At the MACE-MPA-0 (machine-learned potential) level, Ti2ZnN MAX phase shows a cell volume V of 107.4 Å³ and a number of formula units Z of 2.

At the DFT-r2SCAN level, Ca2AuGa in Amm2 shows a cell volume of 206.2 Å³ and a number of formula units Z of 2.

According to LAK, B2 nickel monoaluminide in Pm-3m has a volume of the conventional unit cell of 24.21 Å³ and a number of formula units Z of 1.

At the DFT-PBEsol level, Sn3GeSe4 in P2/c shows a volume of the unit cell of 401.2 Å³, a number of formula units Z of 2 and a volume per atom of 25.08 Å³.